First-principles data

- WCu$_{5}$ (R32, #155), constrained to the WPt$_{5}$ lattice: LDA spin polarization near the Fermi level 11.32 %, maximum spin magnetic moment on a single atom 0.493 μB
- VCo9Al2 (P4/mmm): PBEsol (remark: doubtful: the cells may be in different spin or electronic states, so their differences needn't come from the stated change) spin polarization near the Fermi level -38.57 %
- LaCoZn3 (Pm-3m), at 15 GPa: SCAN (remark: doubtful) spin polarization near the Fermi level -1.13 %, maximum spin magnetic moment on a single atom 0.677 μB
- YFe2GeP (I4mm), neutral Fe-on-P antisite, 25-atom cell: LAK spin polarization near the Fermi level -41.34 %, net μ$_{spin}$ per cell 25.43 μB, maximum spin magnetic moment on a single atom 2.584 μB
- VHfSe3Te (Pm): r2SCAN+D3(BJ) (remark: doubtful) spin polarization near the Fermi level 63.05 %
- SrCo$_{3}$O$_{4}$ (P4/mmm, #123): PBEsol (remark: doubtful) spin polarization near the Fermi level -83.06 %
- CrRu$_{5}$Si$_{4}$ (P4/mmm, #123): r2SCAN (remark: not the ground state; doubtful) spin polarization near the Fermi level 62.03 %
- BaCrF$_{6}$ (R$\bar{3}$m, #166), under 4 GPa: r2SCAN+rVV10 spin polarization near the Fermi level 100 %, maximum spin magnetic moment on a single atom 1.771 μB